DFT results

Task: estimate the r2SCAN meta-GGA result for Y<sub>5</sub>ZrN<sub>6</sub> [C2/m].
Answer: negative of the reaction energy with solid Cu 0.00 eV per Cu atom and first-step copper uptake by weight of starting material 0.0 %